First-principles data

In2PAs (P3m1); PBEsol; unit cell volume: 106.4 Å³; number of formula units Z: 1; volume per atom: 26.61 Å³
PtS2 (Fd-3m, cubic); MS-B86bl; unit cell volume (Z = 16): 1018 Å³
Pd9P (P-62m, hexagonal); r2SCAN; unit cell volume: 154.4 Å³; number of formula units Z: 1
Ga3BP4 (Pmm2); PBEsol; unit cell volume (Z = 1): 141.3 Å³
In2ZnSiTe4 (I-42m, tetragonal); SevenNet-0 (machine-learned potential); unit cell volume (16 atoms): 499.0 Å³; volume per atom: 31.19 Å³
YZrInAl (P4mm, tetragonal); r2SCAN+D3(BJ)-ATM; unit cell volume: 90.10 Å³; number of atoms in the cell: 4
CoP3 (Im-3); PBEsol; unit cell volume: 445.8 Å³; number of atoms in the cell: 32
Hf4AuSiC2 (P-6m2, hexagonal); PBEsol; unit cell volume (Z = 1): 124.7 Å³